DFT (PBEsol) run on In3AlAs2Sb2 in Pmm2, +3% uniaxial strain along [010], other dimensions held finished: lowest ω_opt(Γ) (< 0 if imaginary) = 37.00 cm⁻¹
SCAN run on (1 1 0) germanium ditelluride surface in I-42d, 8.3 Å film (remark: doubtful: it includes the strain energy of another functional's geometry) finished: specific surface energy = 0.4 J/m2
r2SCAN meta-GGA run on Ca2MgIr3 in P63/mmc finished: Ca 3d PDOS at E_F (states/eV/Ca atom) = 0.18, Ir 5d PDOS at E_F (states/eV/Ir atom) = 1.48
r2SCAN meta-GGA run on Zr2MnPt in P4/mmm finished: ε′(633 nm) = -7.8, ε″(633 nm) = 17
PET-OMAD-S (machine-learned potential) run on B6Sb5P in P31m finished: volume = 17 Å³/atom
r²SCAN with HSE06 band edges run on Mg2NF in I41/amd, Vac(Mg) finished: zero-phonon transition energy for electron capture by the q = -1 defect = 1.70 eV, d_FC (electron capture, initial charge state -1) = 1.02 eV, average phonon energy for electron capture in charge state -1 = 58 meV, lower limit of the Huang-Rhys parameter for electron capture at q = -1 = 17.6, classical CC-diagram barrier to nonradiative electron trapping by a defect of charge -1 = 0.11 eV, vertical emission energy for radiative electron capture by the -1 state = 0.68 eV
HSE06 hybrid DFT run on zinc-blende indium(III) phosphide, B(In) finished: μ_spin(q = 0) = 0 μ_B
r2SCAN meta-GGA run on Pt5Zn4Ga in P4/mmm finished: density of states at the Fermi level with spin-orbit coupling = 0.22 per eV per atom
r²SCAN with HSE06 band edges run on Ca3SiO in Imma, Ca(i), in the growth that favours it most (remark: further charges may be stable) finished: formation energy (charge +2, Fermi level at VBM) = 3.79 eV, formation energy (charge +1, Fermi level at VBM) = 4.37 eV, formation energy (charge 0, Fermi level at VBM) = 4.96 eV
r²SCAN + SOC run on Cu3VTe2S2 in Cmm2, p-type transport (remark: The undoped crystal's own electrons and holes change the coefficient by 10 μV/K or more up to 10¹⁸ per cm³ at 600 K and up to 10¹⁹ at 900 K, and the second set's often at heavier doping and lower temperature too. Those values hang on the gap, and on giving electrons and holes the same relaxation time. r2SCAN usually makes a gap too narrow) finished: max. power factor/τ (T = 300 K) = 6.0 ×10¹⁰ W/(m K² s), max. power factor/τ (T = 600 K) = 20 ×10¹⁰ W/(m K² s), max. power factor/τ (T = 900 K) = 36 ×10¹⁰ W/(m K² s)
r²SCAN+rVV10 run on TaN (100) contact to Bi2Te3 monolayer finished: unrelaxed interfacial cleavage energy = 1.24 J/m2, out-of-plane spacing between the 2D layer and the electrode = 2.81 angstrom, WF of the contact = 3.12 eV, sheet-induced vacuum level shift = 0.997 eV
v2-sregTM run on Cr3Si in Pm-3n, -1.2% biaxial strain in the (110) plane finished: electronic density of states near the Fermi level (within about 0.2 eV) = 0.670 states/eV per atom